{"compound": "tetragonal Na2U2SiO8F2", "space_group": "I4_1/amd", "method": "r²SCAN", "volume of the conventional unit cell (60 atoms) [Å³]": 892.8, "volume per atom [Å³]": 14.88}
{"compound": "cubic BaCd intermetallic", "space_group": "Pm-3m", "method": "LDA", "volume of the conventional unit cell (Z = 1) [Å³]": 67.02}
{"compound": "cubic Sc6Al2NO", "space_group": "Fm-3m", "method": "PBEsol", "volume of the conventional unit cell (Z = 4) [Å³]": 660.3}
{"compound": "cubic trisilver phosphate", "method": "r²SCAN0", "volume of the conventional unit cell (16 atoms) [Å³]": 216.8}
{"compound": "tetragonal SiIn", "space_group": "I-4m2", "method": "PET-MAD-S 1.6 (machine-learned potential)", "volume of the conventional unit cell [Å³]": 84.41, "number of atoms in the cell": 4, "volume per atom [Å³]": 21.10}
{"compound": "tetragonal Sc3TiIn4 intermetallic", "space_group": "I4/mmm", "method": "SevenNet-l3i5 (machine-learned potential)", "volume of the conventional unit cell (16 atoms) [Å³]": 349.9}
{"compound": "2H-copper aluminum dioxide", "method": "rigid-ion Morse (force field)", "volume of the conventional unit cell [Å³]": 78.72, "number of atoms in the cell": 8}
{"compound": "monoclinic CoPd2Ni5 intermetallic", "space_group": "C2/m", "method": "r²SCAN", "volume of the conventional unit cell (Z = 2) [Å³]": 190.5}
{"compound": "hexagonal SrAg2Sn3 intermetallic", "space_group": "P6/mmm", "method": "PBEsol+D3(BJ)", "volume of the conventional unit cell [Å³]": 146.3, "number of formula units Z": 1}
{"compound": "tetragonal Mg4Pt5Cu intermetallic", "space_group": "P4/mmm", "method": "r²SCAN", "volume of the conventional unit cell [Å³]": 150.3, "number of atoms in the cell": 10}
{"compound": "tetragonal Ta7Mo intermetallic", "space_group": "I4/mmm", "method": "PBEsol", "volume of the conventional unit cell [Å³]": 276.4, "number of formula units Z": 2}
{"compound": "orthorhombic BaDy2O4 (barium dysprosium oxide)", "space_group": "Pnma", "method": "r²SCAN0", "volume of the conventional unit cell (28 atoms) [Å³]": 430.1}